Calculated properties

Formula & Symmetry & Theory & States at the Fermi level [per eV per atom] \\
\hline
monoclinic La6PtSe5 & C2/m & r2SCAN+rVV10 & 0.43 \\
orthorhombic Co3GaLa3 & Cmcm & r2SCAN & 0.61 \\
Y3Al2Ge4 & C2/m & r2SCAN & 0.37 \\
rhombohedral C4HfNb2Sc & R3m & r2SCAN & 0.27 \\
monoclinic Ni2Pd2Pt5 & C2/m & r2SCAN & 0.89 \\
tetragonal Au2ScSr & P4/mmm & r2SCAN & 0.80 \\
tetragonal B4C3Fe4Y3 & I4/mmm & r2SCAN & 0.29 \\
rhombohedral silver antimony selenide & R-3m & r2SCAN & 0.009 \\